Calculated properties

Crystal, Space group, Functional, Remark, Result
LiNiPO₄, Pnma, PBE+D3, D3 may have made this false, volume of the unit cell (Z = 4) 274.4 Å³; volume per atom 9.800 Å³
Nb₂RuMo, C2/m, PBEsol, -, volume of the unit cell 126.6 Å³; number of atoms in the cell 8
CoNiVSi₃, I2₁2₁2₁, r2SCAN, -, volume of the unit cell (Z = 4) 311.3 Å³
SrH₂, Fm-3m, r2SCAN+D3(BJ), -, volume of the unit cell 198.1 Å³; number of atoms in the cell 12